Simulation summary

compound & space group & functional & unit-cell volume (hexagonal axes) [Å³] & number of atoms in the cell \\
\hline
CdHgSTe & R3m & SevenNet-0 (machine-learned potential) & 379.8 & 12 \\